Computed values

With r²SCAN, we obtain for trigonal As₂CNTi₄ in P-3m1 an electric field gradient Vzz at N of -0.29 ×10²¹ V/m², a (Vxx − Vyy)/Vzz at the N site of 0.00, a modulus of the nitrogen nuclear quadrupole coupling e²Qq/h of 0.142 MHz and a maximum nitrogen nuclear quadrupole resonance (NQR) frequency of 0.106 MHz.
Calculations on Ca2H2BrI in P4mm (on the lattice of Sr2H2BrI) with r2SCAN+D3(BJ) yield a total (electronic + ionic) dielectric constant of 14.8.
With r²SCAN, we obtain for tetragonal In₂NiRu in P4/mmm a real part of the dielectric function at 633 nm of -2.1 and an imaginary part of the dielectric constant at a wavelength of 633 nm of 14.
Calculations on orthorhombic copper sesquioxide in Fdd2 (temperature: 300, grain: 50) with r2SCAN+U yield a maximum directional κL at 300 K from the r2SCAN+U phonon Boltzmann transport equation of 38.82 W/mK, a κl,avg (300 K, isotopically pure, BTE, r²SCAN+U) of 30.22 W/mK, a 4-phonon to total scattering rate ratio τ_4ph⁻¹/τ_tot⁻¹ for heat-carrying modes (phonon BTE, r2SCAN+U, 300 K) of 5.0 %, a r2SCAN+U BTE phonon MFP at 50% thermal conductivity accumulation at 300 K of 102.7 nm, an a-axis lattice thermal conductivity κ_lat at 300 K (r2SCAN+U, phonon BTE) of 31.35 W/mK and a lattice thermal conductivity along the b axis at 300 K (BTE, r2SCAN+U) of 38.82 W/mK.
With rVV10, we obtain for MgRuPtAl in F-43m a computed band gap Eg of 0.00 eV.
Calculations on IrZn3 in I4/mmm with r²SCAN yield an interband ε2 at 3 eV of 11 and an interband ε2 at 5 eV of 9.8.
With PBE, we obtain for MAX-phase chromium aluminium carbide a shear modulus of a randomly oriented polycrystal of 132 GPa, an isotropic Young's modulus of 316 GPa, a polycrystalline Poisson's ratio ν of 0.201, an elastic tensor component C11 of 348 GPa, an elastic tensor component C12 of 70.5 GPa and an elastic tensor component C13 of 98.1 GPa. In the lab, it shows a shear modulus of 121 GPa (ceramic), a Young's modulus of 278 GPa (polycrystal, 298 K, hot-pressed at 1400 C for 1 h) and a Poisson's ratio of 0.2.
With r²SCAN, we obtain for the (121) facet of orthorhombic YZn₂ in Imma an E_vac − EF of 3.64 eV.
With r²SCAN, we obtain for the (11-2) facet of monoclinic B₂CaO₆Sr₂ in C2/m (top layer O, then SrO, from the bulk band edges) an E_vac − E_CBM of 0.33 eV.
With r2SCAN + spin-orbit coupling, we obtain for conduction electrons in tetragonal La₂O₅S₂Ti₂ in I4/mmm (remark: The undoped crystal's own electrons and holes change the coefficient by 10 μV/K or more up to 10¹⁸ per cm³ at 900 K, and the second set's often at heavier doping and lower temperature too. Those values hang on the gap, and on giving electrons and holes the same relaxation time. r2SCAN usually makes a gap too narrow. HSE06 gives these bands a gap of 1.98 eV) a Seebeck coefficient S at T = 900 K and doping concentration 1e+18 cm⁻³ of -648 μV K⁻¹, a Seebeck coefficient S at T = 900 K and doping concentration 1e+19 cm⁻³ of -475 μV K⁻¹, a Seebeck coefficient S at T = 900 K and doping concentration 1e+20 cm⁻³ of -278 μV K⁻¹ and a Seebeck coefficient S at T = 900 K and doping concentration 1e+21 cm⁻³ of -95 μV K⁻¹.
Calculations on monoclinic Ca₄LaN₄Y in P2/m with HSE06 yield a volume of 21.1 Å³/atom.
Calculations on a cubic Cu₃Au(111)/hexagonal WSe₂(0001) junction with r2SCAN+rVV10 yield a minimum interfacial distance of 2.64 Å and an interface dipole (ID) of 0.95 eV.
With r²SCAN, we obtain for Ca6AuIn2 in P42/mnm a DOS(EF) (with SOC) of 0.36 per eV per atom.
Calculations on tetragonal Ca₂PtSrY in P4/mmm with r²SCAN yield a spectral width of the hyperbolic regime of 0.00 eV and an average interband ε₂ between 800 and 2500 nm of 29.
With PET-OMat-S (machine-learned potential), we obtain for HfTiMnRu in P4mm a lowest zone-center optical phonon frequency (negative if imaginary) of 113.2 cm^-1.
Calculations on orthorhombic Nd₃O₇Os in Cmcm with r²SCAN yield an Os spin moment magnitude (with SOC, without 4f moments) of 1.29 Bohr magnetons.
With r2SCAN+rVV10, we obtain for triclinic C₄H₁₁N₉O₈ in P-1 an electron effective mass mn* (density of states) of 13 m_0, an effective DOS Nc (T = 300 K) of 1.2e+21 cm⁻³, a ΔE to next CB of 0.01 eV, a hole effective mass mp* of 8.1 m_0, a hole DOS effective mass of 6.9 m_0 and a Nv at 300 K of 4.6e+20 cm⁻³.
Calculations on conduction electrons in orthorhombic ordered Mg₀.₅Zn₀.₅O in Pmc2₁ with r2SCAN + spin-orbit coupling yield a Seebeck coefficient S at T = 900 K and doping concentration 1e+18 cm⁻³ of -485 μV K⁻¹, a Seebeck coefficient S at T = 900 K and doping concentration 1e+19 cm⁻³ of -290 μV K⁻¹ and a Seebeck coefficient S at T = 900 K and doping concentration 1e+20 cm⁻³ of -120 μV K⁻¹.
Calculations on CaMn2P2 in P-3m1 (at 600 K) with r²SCAN yield a heat-carrier mean free path (median) of 31 nm, a median heat-carrier speed of 3.2 km s⁻¹ and a median τph (heat carriers) of 8.9 ps.
With r²SCAN, we obtain for orthorhombic ordered W₀.₂₅Mo₀.₇₅ in Cmmm an elastic tensor component C44 of 169 GPa, an elastic tensor component C55 of 117 GPa and an elastic tensor component C66 of 118 GPa.
Calculations on CsYZnSe3 in Cmcm (at 600 K) with r2SCAN+rVV10 yield a lattice thermal conductivity along the a axis within a single 100 nm grain of 1.1 W/mK, a lattice thermal conductivity along the b axis within a single 100 nm grain of 0.35 W/mK and a c-axis lattice thermal conductivity of a single 100 nm grain of 0.74 W/mK.
Calculations on cubic O₃RbU in Pm-3m with r2SCAN+U yield a specific heat at constant volume at 298 K of 0.293 J/g·K.
Calculations on monoclinic AsGaNa in C2/m (+3.38% shear, axes [001] and [010]) with rVV10 yield a lowest zone-center optical phonon frequency (negative if imaginary) of 73.60 cm^-1.
With r²SCAN, we obtain for LaCo2BC in Cmcm a fractional change in magnetic moment per fractional change in volume of 6.33 and a bulk modulus (K) of 138 GPa.
With r2SCAN+rVV10, we obtain for monoclinic GeLa₄S₂Se in P2/m an average interband ε₂ between 800 and 2500 nm of 5.5.
With r2SCAN and r2SCAN+rVV10, we obtain for monoclinic Al₃AsTe₃ in Cm (remark: signs depend on the cell's orientation) a r11 of -1.10 pm/V, a r33 of 0.50 pm/V, a r51 of -0.42 pm/V and a r13 of -0.31 pm/V.
With SCAN, we obtain for Hf2Mo in P4/mmm a volume of 19.0 Å³/atom.
With a symmetry test for piezoelectricity, we obtain for rhombohedral Al₂HLiO₄ in R-3m a max. harvester FoM e31,f²/ε of 0.0 GPa, a piezoelectric d coefficient for hydrostatic loading of 0.0 pC/N, a maximum shear piezoelectric coefficient of 0.0 pC/N and a maximum thickness-shear electromechanical coupling coefficient k² of 0.0 %.
With r2SCAN+rVV10 shifted to the HSE06 gap, we obtain for orthorhombic As₂Na₈Po in Immm a na(589 nm) of 2.94, a refractive index at 589 nm for light polarized along b of 3.05 and an index of refraction along c at a wavelength of 589 nm of 3.04.
Calculations on Li2SiS3 in Cmc21 with r2SCAN+rVV10 yield a maximum M2 (longitudinal acoustic mode) of 4.32 10⁻¹⁵ s³/kg, a max. Brillouin FOM (n⁷p²/ρv) of 319.4 10⁻⁹ m² s/kg, an orientation-averaged dn/dp of 12.84 10⁻³ per GPa and a stress-optical constant C_max of 6.40 per TPa.
With HSE06 + spin-orbit coupling, we obtain for holes in monoclinic Cu₂HfTe₃ in C2/m a (S²σ/τ)_max at T = 300 K subject to abs(S) ≥ 100 μV/K of 3.0 ×10¹⁰ W/(m K² s), a (S²σ/τ)_max at T = 600 K subject to abs(S) ≥ 100 μV/K of 7.7 ×10¹⁰ W/(m K² s) and a (S²σ/τ)_max at T = 900 K subject to abs(S) ≥ 100 μV/K of 17 ×10¹⁰ W/(m K² s).
With r2SCAN shifted to the HSE06 gap + spin-orbit coupling, we obtain for tetragonal Bi₂Cu₂HfO₄S₂ in I4/mmm a computed absorption onset relative to the band gap of 0.43 eV, a direct-transition absorption onset at α = 10 × 10⁴ cm⁻¹ of 2.15 eV, an α_dir(589 nm) of 7.4 per μm and an ideal solar cell efficiency for a 0.5 μm thick absorber with direct absorption only of 20.6 %.